At the DFT-r2SCAN level, a (0001)-oriented GeOsZr surface (space group P-62m) (outermost layer Zr3Ge, subsurface Os3Ge2 and, on the other side, outermost layer Os3Ge2, subsurface Zr3Ge) shows a surface energy averaged over both terminations of 2.44 J m⁻² and a directionally averaged mean tensile surface stress f of 1.2 N/m.

At the r2SCAN and r2SCAN+rVV10 level, MgHg2Te3 (space group Cmc21) shows a total (electronic + ionic) dielectric constant of 14.3.

At the DFT-r2SCAN level, Ca5Ga2N4 (space group Cmce) (at 600 K) (remark: metallic, and in good metals electrons carry most of the heat; the lattice part leaves out scattering by electrons, so may be too high) shows an a-axis lattice thermal conductivity of 2.6 W/m·K, a phonon thermal conductivity along b of 2.7 W/m·K and a κ_L,c of 2.1 W/m·K.

At the r2SCAN+U level, O24P7V4 (space group P-1) shows a net magnetic moment μ of 0.20 μ_B/atom.